{"formula": "orthorhombic MgFeCo", "sg": "Imma", "xc": "DFT (PBE)", "unit cell volume [Å³]": 163.7, "number of atoms in the cell": 12}
{"formula": "tetragonal ScIrNiGe2", "sg": "I-4m2", "xc": "SevenNet-0 (machine-learned potential)", "unit cell volume [Å³]": 162.8, "number of atoms in the cell": 10, "volume per atom [Å³]": 16.28}
{"formula": "trigonal Zr6Sn2O", "sg": "P-3m1", "xc": "MACE-MPA-0 (machine-learned potential)", "unit cell volume (9 atoms) [Å³]": 180.3}
{"formula": "rhombohedral CrF6", "sg": "R-3", "xc": "vdW-DF3-opt2", "unit cell volume (hexagonal axes, 21 atoms) [Å³]": 268.1}